Simulation summary

We ran HSE on interstitial H in Bi2Ge3O9 (P63/m) and found that its (+/−) transition level above the valence band is 3.45 eV and its (+/−) transition level below the conduction band is 1.08 eV.
When a film of rhombohedral MgAl2Se4(0001) on hexagonal MoTe2(0001) is calculated with r²SCAN+rVV10, the work of separation is 0.229 J m-2, the shortest distance across the interface is 3.76 Å and the interfacial dipole is -0.0541 eV.
When Nb14ZnSn (P4/mmm) is calculated with r²SCAN, the intraband plasma frequency is 4.25 eV, the root mean square (RMS) electron velocity on the Fermi surface is 3.37 ×10⁵ m/s, the bulk resistivity × electron mean free path is 9.98 ×10⁻¹⁶ Ω m², the smallest intraband plasma frequency is 4.19 eV, the largest principal plasma frequency is 4.37 eV and the best-axis ρλ is 9.57 ×10⁻¹⁶ Ω m².
We ran r²SCAN on Y5Zn2Sb (I4/mcm, no. 140) and found that its avg. Bader charge (Y) is 1.33 e, its avg. Bader charge (Zn) is -2.08 e and its avg. Bader charge (Sb) is -2.19 e.
When Sr2AgIn2 (C2/m) is calculated with r²SCAN, the incompressibility is 36 GPa.
We ran r²SCAN on YAgGa6 (P4/mmm, no. 123) and found that its density is 6.68 g/cc.
We ran HSE on BiAlF6 (R-3, no. 148) (8 GPa) and found that its lowest zone-center optical phonon frequency (negative if imaginary) is 110.7 cm-1.
When Sc2CrMn2Fe (C2/m, no. 12) is calculated with GGA-PBEsol (remark: doubtful), the total magnetic moment per atom is 0.28 μ_B/atom.
When Y2Cr4Si3C3 (C2/c, no. 15) is calculated with r²SCAN, the N_4d(EF) of Y in states/(eV·Y atom) is 0.16, the N_3d(EF) of Cr in states/(eV·Cr atom) is 0.36, the N_3p(EF) of Si in states/(eV·Si atom) is 0.10 and the N_2p(EF) of C in states/(eV·C atom) is 0.058.
When VFe (Pm-3m, no. 221) is calculated with r²SCAN, the heat of formation is -0.06 eV/atom.
We ran r²SCAN+rVV10 on Ag2InSbO6 (Pn-3, no. 201) and found that its theoretical band gap Eg is 0.00 eV.
We ran r²SCAN on Ba2Au6InGe (C2/m, no. 12) and found that its theoretical band gap Eg is 0.00 eV.
We ran r²SCAN+rVV10 on a film of cubic GaN(100) on orthorhombic InBr(010) and found that its work of separation is 2.32 J m-2, its shortest distance across the interface is 2.19 Å and its interfacial dipole is -0.14 eV.
When Zr3IBr7 (P3m1) is calculated with r²SCAN+rVV10, the absolute value of the spin moment μS at the Zr site (SOC included) is 0.37 μ_B and the net μ_spin (SOC) is 2.00 μB per formula unit.
When arsenic replacing sulfur in BiS2 (bismuth disulfide) (C2/m, no. 12) (atomic position 4i: 0.42, 0, 0.47) is calculated with DD-RSH-CAM, the (3+/+) transition level above the valence band is 0.53 eV, the (3+/+) transition level below the conduction band is 1.12 eV, the (+/−) transition level above the valence band is 0.57 eV and the (+/−) transition level below the conduction band is 1.08 eV.
When Cs6OS2 (P21/c) is calculated with HSE, the theoretical band gap Eg is 2.93 eV.
We ran r²SCAN on KNiIO6 (potassium nickel(IV) periodate) (P312, no. 149) (300 K) and found that its cubic anharmonicity of the forces at classical thermal amplitudes as a percentage of the harmonic term is 13, its four-phonon percentage of the total scattering rate of heat-carrying phonons is 10 and its percent of lattice heat conduction due to interband phonon tunneling is 2.
We ran r²SCAN on LaPd9Bi2 (P4/mmm, no. 123) and found that its heat of formation is -0.41 eV/atom.
We ran r²SCAN+rVV10 with HSE06 band edges on an orthorhombic PtF4(010)/cubic CrN(100) junction and found that its barrier height for holes going from PtF4 to CrN is -1.89 eV and its barrier height for electrons going from CrN to PtF4 is -0.206 eV.
We ran LAK on Hg3MgS2Se2 (Cmm2) and found that its cell volume per atom is 28.1 Å3/atom.
We ran r²SCAN+rVV10 on a (010)-oriented Sr2ZrO4 surface (Pbam, no. 55) (10.2 Å thick layer) and found that its surface electron affinity χ is 1.15 eV.
When ThRu4B4 (I4_1/acd, no. 142) is calculated with r²SCAN (remark: metallic, and in good metals electrons carry most of the heat), the B/G ratio is 1.88, the longitudinal wave speed cL is 6.57 km s⁻¹, the vt is 3.67 km s⁻¹, the vm is 4.09 km s⁻¹, the Debye characteristic temperature is 532 K and the lower limit of lattice thermal conductivity is 1.5 W/(m·K).
When PtAuZn4 (C2/m) is calculated with r²SCAN, the intraband plasma frequency is 7.48 eV, the root mean square (RMS) electron velocity on the Fermi surface is 10.5 ×10⁵ m/s, the bulk resistivity × electron mean free path is 9.83 ×10⁻¹⁶ Ω m², the smallest intraband plasma frequency is 6.57 eV, the largest principal plasma frequency is 8.21 eV and the best-axis ρλ is 8.56 ×10⁻¹⁶ Ω m².
When Mg2Au (P4/mmm, no. 123) is calculated with r²SCAN, the rigidity modulus is 29 GPa and the modulus of elasticity is 75 GPa.
When a neutral molybdenum-site vacancy in β-zinc molybdate (in the molybdenum-rich limit) is calculated with r²SCAN, the ΔEf is 12.79 eV.
When CCTO (calcium copper titanate) (300 K) is calculated with r²SCAN, the isotope-pure lattice thermal conductivity (LTC) is 6.5 W/(m·K), the ρc_v is 3.18 MJ/(m³ K), the anharmonic phonon linewidth as a percentage of phonon frequency (weighted by heat capacity) is 3.2 and the cubic anharmonicity of the forces at classical thermal amplitudes as a percentage of the harmonic term is 15.
When a (210)-oriented Cs2RbYF6 surface (Fm-3m, no. 225) (outermost layer F, subsurface RbYF2, from the bulk band edges) is calculated with r²SCAN, the surface electron affinity χ is 0.37 eV.
We ran r²SCAN+rVV10 on RhAt3 (C2/m, no. 12) and found that its heat of formation is -0.18 eV/atom.
We ran r²SCAN on Ra2Ag5AmS6 (C2/m, no. 12) and found that its Ra-site Vzz is -5.18 ×10²¹ V/m² and its radium electric field gradient (EFG) asymmetry parameter is 0.90.
We ran r²SCAN+rVV10 on a (20-1)-oriented BiTeSe surface (C2/m, no. 12) (outermost layer Se, subsurface Te) and found that its theoretical forbidden gap width at the crystal surface is 0.37 eV.
When rhodium replacing hafnium in 1T-hafnium disulfide (1 out of 9) is calculated with r²SCAN+D3(BJ), the substitutional energy is 5.10 eV.
When Ba2Au6ZnBi (C2/m, no. 12) is calculated with r²SCAN, the density of states at the Fermi level is 0.32 per eV per atom.